Pt2AuCu (space group R-3m) was studied in r2SCAN+D3(BJ), where its cell volume V (hexagonal axes) equals 177.0 Å³, its number of atoms in the cell equals 12 and its volume per atom equals 14.75 Å³.

V2CoNi2Si4 (space group P3m1) was studied in PBEsol, where its cell volume (Z = 1) equals 118.9 Å³.

C15 CaIr2 (space group Fd-3m) was studied in PBEsol, where its unit cell volume (24 atoms) equals 420.4 Å³ and its volume per atom equals 17.52 Å³.

Rb4SnS4 (space group P-43m) was studied in PET-OMat-S (machine-learned potential), where its conventional cell volume (9 atoms) equals 319.1 Å³.

Within PET-OMat-S (machine-learned potential), Y2Pt4CdGa (space group P-3m1) is found to have a conventional cell volume (Z = 1) of 158.4 Å³ and a volume per atom of 19.80 Å³.

Rb2GeTe3O12 (space group R-3m) was studied in r2SCAN, where its unit cell volume (hexagonal axes, Z = 3) equals 750.6 Å³.

Zn2HfSnO6 (space group R3) was studied in r2SCAN, where its volume of the unit cell (hexagonal axes, 60 atoms) equals 683.7 Å³.

Within PBEsol, cubic Mn3Ga (space group Fm-3m) is found to have a unit cell volume of 185.9 Å³ and a number of formula units Z of 4.

Within r2SCAN, Ag16Hg8NiSi7O32 (space group P1) is found to have a unit cell volume (Z = 1) of 916.5 Å³ and a volume per atom of 14.32 Å³.

CeRuH6 (space group R-3m) was studied in r2SCAN, where its volume of the unit cell (hexagonal axes) equals 196.1 Å³, its number of atoms in the cell equals 24 and its volume per atom equals 8.170 Å³.

Within r2SCAN, Mo6PtGe (space group Pm-3) is found to have a volume of the conventional unit cell (8 atoms) of 122.2 Å³ and a volume per atom of 15.27 Å³.

Within EAM (force field), Cu3Ni (space group R-3m) is found to have a unit cell volume (hexagonal axes, 12 atoms) of 148.6 Å³ and a volume per atom of 12.39 Å³.

zircon (ZrSiO4) was studied in HSEsol, where its volume of the conventional unit cell equals 256.6 Å³ and its number of formula units Z equals 4.

SbNbS4 (space group Cm) was studied in PBE+D3(BJ), where its unit cell volume equals 252.5 Å³, its number of atoms in the cell equals 12 and its volume per atom equals 21.04 Å³.

Within r2SCAN+rVV10, LiZnBe2AlS5 (space group Cmc21) is found to have a unit cell volume (40 atoms) of 691.2 Å³.

NbMoC2 (space group P63/mmc) was studied in PBEsol, where its cell volume V equals 86.67 Å³, its number of formula units Z equals 2 and its volume per atom equals 10.83 Å³.

chalcopyrite copper aluminum selenide (space group I-42d) was studied in LDA, where its unit cell volume equals 332.9 Å³ and its number of atoms in the cell equals 16.

Within LDA, Ni4CuSn5 (space group P4/m) is found to have a cell volume of 157.1 Å³, a number of formula units Z of 1 and a volume per atom of 15.71 Å³.

Within LDA, hexagonal perovskite caesium magnesium chloride is found to have a unit cell volume (10 atoms) of 248.9 Å³ and a volume per atom of 24.89 Å³.

Within HSE06, Mg6STeSe4 (space group C2/m) is found to have a unit-cell volume (Z = 2) of 498.5 Å³.

SrCaZnAs2 (space group Cmc21) was studied in r2SCAN+D3(BJ)-ATM, where its cell volume V equals 492.7 Å³, its number of atoms in the cell equals 20 and its volume per atom equals 24.64 Å³.

Within PET-OMat-S+D3(BJ) (machine-learned potential), Sb4SeTe5 (space group P2/m) is found to have a volume of the conventional unit cell of 308.6 Å³ and a number of formula units Z of 1.

Cu2ZnI4 (space group I-42m) was studied in PBEsol, where its cell volume (Z = 2) equals 417.5 Å³.

In5PAs3Sb (space group Imm2) was studied in PET-OMAD-S (machine-learned potential), where its volume of the conventional unit cell equals 576.8 Å³, its number of formula units Z equals 2 and its volume per atom equals 28.84 Å³.